Computed values

When NiPtIr6 (space group P4/nmm, #129) is calculated with PBEsol+DMFT, the γ is 28.752 mJ/(mol K²).